Computed values

1. orthorhombic PdSnS (Pca2_1): BEEF-vdW cell volume 247.2 Å³, number of formula units Z 4
2. orthorhombic CaAg3In3 (Pmmn): r²SCAN cell volume 322.8 Å³, number of atoms in the cell 14
3. Sc3RuGa2Al3 (P-62m): r²SCAN cell volume 158.2 Å³, number of atoms in the cell 9
4. orthorhombic V3Ru2Rh3 (Pbam): GGA-PBE cell volume 220.8 Å³, number of atoms in the cell 16